Q: What does LDA give for tetragonal NaBiS2 in I4_1/amd, #141?
A: The cell volume is 355.6 Å³ and the number of formula units Z is 4.

Task: estimate the r2SCAN result for FrCuAlF6 in Imma.
Answer: unit cell volume (36 atoms) 523.8 Å³ and volume per atom 14.55 Å³

Task: estimate the PET-MAD-S 1.6 (machine-learned potential) result for rhombohedral RbBrF2 in R-3m, #166.
Answer: cell volume (hexagonal axes, Z = 3) 323.9 Å³

Task: estimate the PET-MAD-S 1.6 (machine-learned potential) result for orthorhombic Zr2VN in Immm, #71.
Answer: conventional cell volume (8 atoms) 129.6 Å³

Q: What does r2SCAN+rVV10 give for tetragonal NaBa2AsTe in P4/nmm, #129?
A: The unit cell volume (Z = 2) is 371.7 Å³.

Q: What does HSEsol give for cubic EuB6 in Pm-3m, #221?
A: The volume of the conventional unit cell is 71.26 Å³, the number of formula units Z is 1 and the volume per atom is 10.18 Å³.

Q: What does r2SCAN give for monoclinic Ca2RhIrO6 in C2/m, #12?
A: The volume of the unit cell (Z = 2) is 224.2 Å³.

Task: estimate the BEEF-vdW result for 1T-TaTe2 in P-3m1.
Answer: unit cell volume (Z = 1) 86.03 Å³ and volume per atom 28.68 Å³

Q: What does rev-vdW-DF2 give for tetragonal Hf2NbTe2 in I4/mmm, #139?
A: The unit cell volume is 237.3 Å³ and the number of formula units Z is 2.

Q: What does PBEsol give for orthorhombic Ag4Cl2IBr in Aem2, #39?
A: The unit cell volume (32 atoms) is 898.5 Å³.

Task: estimate the r2SCAN result for orthorhombic Ca4P2Se in Cmcm, #63.
Answer: conventional cell volume 764.4 Å³ and number of formula units Z 4

Task: estimate the HSEsol result for orthorhombic TaPt2 in Immm, #71.
Answer: volume of the conventional unit cell (6 atoms) 92.20 Å³ and volume per atom 15.37 Å³

Q: What does PBEsol give for rhombohedral YC3O6H3 in R3m, #160?
A: The cell volume V (hexagonal axes, 39 atoms) is 363.5 Å³.

Task: estimate the r2SCAN+U result for trigonal Sr3Mn2HfO9 in P-3m1, #164.
Answer: conventional cell volume 177.8 Å³ and number of formula units Z 1

Task: estimate the r2SCAN result for orthorhombic Rb2GeF6 in Immm, #71.
Answer: conventional cell volume 654.8 Å³ and number of atoms in the cell 36

Task: estimate the PBEsol result for LaAlPAs in Pmm2.
Answer: unit cell volume 335.5 Å³ and number of atoms in the cell 12